HSE06 hybrid DFT run on La₄Bi₂Mn₂O₄Te (space group I4/mmm) finished: magnetic moment = 0.00 μB per formula unit
r2SCAN meta-GGA run on copper germanium selenide (Cu₂GeSe₃) (space group I4̄m2) finished: magnetic moment = 0.00 μB per formula unit
r2SCAN+rVV10 run on KIn(SH)₄ (space group I4̄) finished: magnetic moment = 0.00 μB per formula unit
DFT (PBE) run on Fe2P-type CoNiP finished: magnetic moment = 0.00 μB per formula unit
r2SCAN meta-GGA run on NaLi₅Sn₂ (space group P4/mmm) finished: magnetic moment = 0.00 μB per formula unit
OFR2 run on V₂IrCo (space group R3̄m) (remark: not the ground state; doubtful) finished: magnetic moment = 0.01 μB per formula unit
r2SCAN meta-GGA run on Ti₂Os (space group I4/mmm) finished: magnetic moment = 0.00 μB per formula unit
r2SCAN meta-GGA run on Ni₃InC (space group P6₃/mmc) finished: magnetic moment = 0.00 μB per formula unit
HSE06+D3 run on BeZnPo₂ (space group I4̄2d) finished: magnetic moment = 0.00 μB per formula unit
r2SCAN+rVV10 run on Ta₅Se₈ (space group C2/m) finished: magnetic moment = 0.00 μB per formula unit
r2SCAN+D3(BJ)+SOC run on VW₃Se₆Te₂ (space group P6̄m2) (remark: another spin order may be lower) finished: magnetic moment = 0.99 μB per formula unit
r2SCAN meta-GGA run on CsTa₂Se₄ (space group P6̄m2) finished: magnetic moment = 0.00 μB per formula unit